Calculated properties

r²SCAN run on LaRhCuGaSn [P4/nmm], 119Sn Mössbauer spectrum finished: chemical isomer shift of tin relative to SnO2 or CaSnO3 = 1.69 mm/s, Sn quadrupole splitting = -0.14 mm/s, zz component of the Sn electric-field-gradient tensor in its principal axis system = 1.68 ×10²¹ V/m², asymmetry parameter of the electric field gradient at Sn = 0.00